## Ge4P3 [R-3m]
r²SCAN+rVV10 results
imaginary dielectric function ε_2 (interband only) at 3 eV: 19
imaginary dielectric function ε_2 (interband only) at 5 eV: 5.2

## Ta3Rh5 [Cmmm]
r²SCAN results
imaginary dielectric function ε_2 (interband only) at 3 eV: 24
imaginary dielectric function ε_2 (interband only) at 5 eV: 14

## Ni3RuSi2 [Pmc2_1]
r²SCAN results
imaginary dielectric function ε_2 (interband only) at 0.5 eV: 63
imaginary dielectric function ε_2 (interband only) at 0.75 eV: 52
imaginary dielectric function ε_2 (interband only) at 1 eV: 35
imaginary dielectric function ε_2 (interband only) at 1.25 eV: 27
imaginary dielectric function ε_2 (interband only) at 1.5 eV: 24
imaginary dielectric function ε_2 (interband only) at 2 eV: 20

## BaInGa [P4/nmm]
r²SCAN results
imaginary dielectric function ε_2 (interband only) at 3 eV: 15
imaginary dielectric function ε_2 (interband only) at 5 eV: 4.1

## Ca2Ag2Zn15 [R-3m]
r²SCAN results
imaginary dielectric function ε_2 (interband only) at 0.5 eV: 112
imaginary dielectric function ε_2 (interband only) at 0.75 eV: 74
imaginary dielectric function ε_2 (interband only) at 1 eV: 54
imaginary dielectric function ε_2 (interband only) at 1.25 eV: 37
imaginary dielectric function ε_2 (interband only) at 1.5 eV: 28
imaginary dielectric function ε_2 (interband only) at 2 eV: 20

## TaIr2Cu [I4/mmm]
r²SCAN results
imaginary dielectric function ε_2 (interband only) at 3 eV: 24
imaginary dielectric function ε_2 (interband only) at 5 eV: 15

## ordered ScAs0.5P0.5 [P4/mmm]
r²SCAN results
imaginary dielectric function ε_2 (interband only) at 3 eV: 12
imaginary dielectric function ε_2 (interband only) at 5 eV: 9.4

## tetragonal MnFeAs [P4/nmm]
r²SCAN results
imaginary dielectric function ε_2 (interband only) at 0.5 eV: 17
imaginary dielectric function ε_2 (interband only) at 0.75 eV: 26
imaginary dielectric function ε_2 (interband only) at 1 eV: 26
imaginary dielectric function ε_2 (interband only) at 1.25 eV: 26
imaginary dielectric function ε_2 (interband only) at 1.5 eV: 27
imaginary dielectric function ε_2 (interband only) at 2 eV: 22

## La4SnSeS2 [P2/m]
r²SCAN+rVV10 results
imaginary dielectric function ε_2 (interband only) at 3 eV: 6.1
imaginary dielectric function ε_2 (interband only) at 5 eV: 6.1

## Sc4MgPd5 [P4/mmm]
r²SCAN results
imaginary dielectric function ε_2 (interband only) at 0.5 eV: 52
imaginary dielectric function ε_2 (interband only) at 0.75 eV: 24
imaginary dielectric function ε_2 (interband only) at 1 eV: 18
imaginary dielectric function ε_2 (interband only) at 1.25 eV: 11
imaginary dielectric function ε_2 (interband only) at 1.5 eV: 8.6
imaginary dielectric function ε_2 (interband only) at 2 eV: 5.8

## La3Pd2Al4 [C2/m]
r²SCAN results
imaginary dielectric function ε_2 (interband only) at 0.5 eV: 46
imaginary dielectric function ε_2 (interband only) at 0.75 eV: 48
imaginary dielectric function ε_2 (interband only) at 1 eV: 40
imaginary dielectric function ε_2 (interband only) at 1.25 eV: 33
imaginary dielectric function ε_2 (interband only) at 1.5 eV: 26
imaginary dielectric function ε_2 (interband only) at 2 eV: 20

## Ti3NbGa2C2 [P3m1]
r²SCAN results
imaginary dielectric function ε_2 (interband only) at 0.5 eV: 36
imaginary dielectric function ε_2 (interband only) at 0.75 eV: 35
imaginary dielectric function ε_2 (interband only) at 1 eV: 32
imaginary dielectric function ε_2 (interband only) at 1.25 eV: 22
imaginary dielectric function ε_2 (interband only) at 1.5 eV: 23
imaginary dielectric function ε_2 (interband only) at 2 eV: 19